r²SCAN run on Cl₆Cu₂Mo, neutral vacant copper site (Va_{Cu}) in a sheet, 36-atom supercell finished: distance between the outermost atomic planes = 2.995 angstrom, avg. 1NN radial relaxation around the defect (+ outward, − inward) = 0.027 angstrom, maximum change in position of a host atom = 0.162 angstrom